Calculated properties

When Pm-3m HoMg(100) on Fm-3m NaCl(100) is calculated with r2SCAN+rVV10 (remark: this method failed a lab check: work of separation), the work of separation is 0.406 J/m².
We ran DFT (r2SCAN) on MnAlSi [P4/nmm] and found that its magnetic moment is 0.7 μB per atom.
We ran DFT (r2SCAN) on Cu5Zn4In [P4/mmm] and found that its lattice constant a is 3.018 Å, its lattice constant c is 14.57 Å, its density is 8.683 g/cm³, its mean distance to the nearest neighbour is 2.558 Å, its shortest distance from In to its first shell of neighbours is 2.786 Å and its longest distance from In to its first shell of neighbours is 3.147 Å.
We ran r2SCAN+U on MnGa2F6 [C2/c] (remark: without LO-TO splitting) and found that its highest zone-center phonon is 623 cm⁻¹.
When K2ThSb2O6 [P-3m1] is calculated with r2SCAN+rVV10, the nearest neighbours (Sb–O) is 1.94 Å, the nearest neighbours (Th–O) is 2.29 Å and the nearest neighbours (K–O) is 2.88 Å.
We ran r2SCAN+rVV10 on TlSe-type thallium indium disulfide [I4/mcm] and found that its field gradient Vzz (Tl) is 2.35 ×10²¹ V/m², its field gradient's asymmetry (Tl) is 0.00, its field gradient Vzz (In) is -6.05 ×10²¹ V/m², its field gradient's asymmetry (In) is 0.00, its quadrupole coupling size (In) is 113 MHz and its highest NQR line (In) is 18.8 MHz.
When a Sr self-interstitial in SrTiO3 (strontium titanate) [Imma] is calculated with r2SCAN with HSE06 band edges (remark: By its imaginary polar vibration the perfect crystal would distort at 0 K, and these numbers are for the undistorted form), the transition level above valence band (+2/+1) is 3.38 eV, the transition level below conduction band (+2/+1) is 0.00 eV, the transition level above valence band (+1/0) is 3.38 eV and the transition level below conduction band (+1/0) is 0.00 eV.
When La2PdGa7 [P-4m2] is calculated with DFT (r2SCAN), the interband ε2 (0.5 eV) is 74, the interband ε2 (0.75 eV) is 55, the interband ε2 (1 eV) is 46, the interband ε2 (1.25 eV) is 39, the interband ε2 (1.5 eV) is 33 and the interband ε2 (2 eV) is 30.
We ran r2SCAN+U on BaZnWF7 [P21/c] and found that its electrons per atom (filled shells, Ba 5p) is 6.0, its band centre from the valence band top (filled shells, Ba 5p) is -11.74 eV, its electrons per atom (filled shells, Zn 3d) is 10, its band centre from the valence band top (filled shells, Zn 3d) is -5.26 eV, its electrons per atom (filled shells, W 5d) is 3.8 and its band centre from the valence band top (filled shells, W 5d) is -2.35 eV.
We ran r2SCAN+rVV10 with HSE06 band edges on Pd(111) on orthorhombic perovskite-type NaTaO3(001) and found that its electron barrier is 0.84 eV.
When Th3N4 (thorium(IV) nitride) [I-43d] is calculated with hybrid DFT (HSE06), the calculated least direct gap is 2.80 eV.
When KLa2FeO6 [R-3] is calculated with PBEsol+DMFT, the largest lasting moment of a d shell in the paramagnet is 2.879 μB and the largest instantaneous moment of a d shell is 3.142 μB.